Computed values

Compound  Space group  Theory  Unit cell volume [Å³]  Number of formula units Z
Sc3CoAl3SiGe  P-6  r2SCAN  149.3  1